Simulation summary

r²SCAN gives the (131) surface of Ca5P3 [#12] a surface formation energy of 0.81 J/m².

GGA-PBEsol predicts that the (10-10) surface of Sc6MoAs2 [#189] (t_film = 6.3 Å) has a surface formation energy of 1.15 J/m².

r²SCAN gives the (100) surface of LaCuZr2N4 [Cmcm] (ending in LaCuZr2N4 over LaCuZr2N4) a surface formation energy of 1.82 J/m².

r²SCAN predicts that the (20-1) surface of Li2Ti6O13 [#12] (terminated by Li (out of LiO), with O, O (out of LiO) and Ti beneath) has a surface formation energy of 0.69 J/m².

HSE predicts that the (110) surface of MgScCuZn [#216] (t_film = 9.0 Å) (remark: doubtful: it includes the strain energy of another functional's geometry) has a surface formation energy of 1.24 J/m².

r²SCAN predicts that the (112) surface of ZrCuSn2 [P4/nmm] has a surface formation energy of 1.08 J/m².

r²SCAN gives the (01-15) surface of ordered Sn0.5Ge0.5Te [#160] a surface formation energy of 0.25 J/m².

r²SCAN gives the (11-20) surface of In2GaP2As [P-3m1] (9.5 Å film) a surface formation energy of 0.41 J/m².